Computed values

- monoclinic Na4GaBr5 in C2/m: r2SCAN (remark: doubtful) conduction-band effective mass 0.75 m₀
- Sc2TiO5 in Cmcm, +0.8% biaxial strain in the (001) plane: PBEsol conduction-band effective mass 3.35 m₀
- triclinic C7H7IO4 in P-1: r²SCAN+D4 (remark: doubtful) conduction-band effective mass 8.95 m₀
- monoclinic C6H14F4HfN2O2 in C2/c: r²SCAN+rVV10 conduction-band effective mass 49.00 m₀
- monoclinic Sr3O2Cl2 in C2/m: r²SCAN+rVV10 conduction-band effective mass 0.44 m₀
- InAsO4 in I41/a: r2SCAN conduction-band effective mass 0.23 m₀
- orthorhombic LiMnNp2O8 in Cmmm: r2SCAN conduction-band effective mass 4.10 m₀
- triclinic C23H16 in P-1: r²SCAN+rVV10 conduction-band effective mass 3.50 m₀
- orthorhombic ScPuO3 in Pnma: r2SCAN conduction-band effective mass 4.20 m₀
- rhombohedral ordered AlAs0.8Sb0.2 in R3m: HSE06 conduction-band effective mass 0.32 m₀
- monoclinic Ga2S3, [001]–[010] shear strain: +2.25%: r2SCAN conduction-band effective mass 0.28 m₀
- monoclinic CsLiCdBr4 in P21/m: r²SCAN+rVV10 conduction-band effective mass 0.47 m₀
- monoclinic Al6N2P3As in Cm: r2SCAN (remark: doubtful) conduction-band effective mass 0.32 m₀
- orthorhombic K2PtSeS in Imm2: r²SCAN+rVV10 conduction-band effective mass 0.63 m₀
- LiPuO2(PO4) in P-1: r2SCAN conduction-band effective mass 19.00 m₀
- rhombohedral Mg2Sc3GaO8 in R-3m: r2SCAN conduction-band effective mass 0.41 m₀
- monoclinic MnGeO4 in C2/m: r²SCAN+rVV10 (remark: doubtful) conduction-band effective mass 1.05 m₀
- rhombohedral CaMgPH in R-3m, +1% (0001) biaxial strain: PBEsol conduction-band effective mass 0.48 m₀
- orthorhombic CaGa2Se2Te2 in Cccm: TASK conduction-band effective mass 0.35 m₀
- NaVO2F2 in P21: r2SCAN conduction-band effective mass 3.20 m₀
- orthorhombic CaMo2O4 in Cmcm: r²SCAN+U conduction-band effective mass 1.90 m₀
- monoclinic RbKHfS3 in C2/c: r²SCAN+rVV10 conduction-band effective mass 1.40 m₀
- double perovskite Ca2ScOsO6: r2SCAN conduction-band effective mass 0.99 m₀
- IrAlF6 in R-3: r2SCAN conduction-band effective mass 3.80 m₀